DFT results

Formula  Space group  Theory  Atomic volume [Å3/atom]
Cu8Sn3MoSe4S8  Cm  r2SCAN meta-GGA  21